- SbS₂ [C2/m, monoclinic]: AMSET without the carriers' screening of phonons (r2SCAN's bands fitted to HSE06's, with spin-orbit coupling) POP share of the total electron scattering rate at 600 K (pure crystal) 95 %, AMSET n-type PF_best/PF_worst at 600 K and the optimal doping for the best axis 16.3, maximum n-type power factor along the best axis at 600 K (AMSET) 15.4 μW/(cm K²), AMSET n-type conductivity at 600 K for n = 10¹⁹ cm⁻³ 19 S/cm, electron mobility at n = 10¹⁹ cm⁻³ and 600 K (AMSET) 12 cm²/Vs
- BeGeAsP [Cc]: AMSET without the carriers' screening of phonons (r2SCAN's bands fitted to HSE06's, with spin-orbit coupling) POP share of the total electron scattering rate at 600 K (pure crystal) 92 %, AMSET n-type PF_best/PF_worst at 600 K and the optimal doping for the best axis 2.0, maximum n-type power factor along the best axis at 600 K (AMSET) 42.5 μW/(cm K²), AMSET n-type conductivity at 600 K for n = 10¹⁹ cm⁻³ 167 S/cm, electron mobility at n = 10¹⁹ cm⁻³ and 600 K (AMSET) 104 cm²/Vs
- silver arsenide (AgAs₂) [P2₁/c, monoclinic], temperature: 600, carriers: electrons, doping: 19: r2SCAN meta-GGA POP share of the total electron scattering rate at 600 K (pure crystal) 62 %, polar optical phonon scattering rate of electrons in the pure crystal at 600 K 17.6 per ps, AMSET n-type conductivity at 600 K for n = 10¹⁹ cm⁻³ 213 S/cm, deformation potential Ξ of the conduction band 3.1 eV, ε∞ used in AMSET 16.2, static dielectric constant used in AMSET 17.7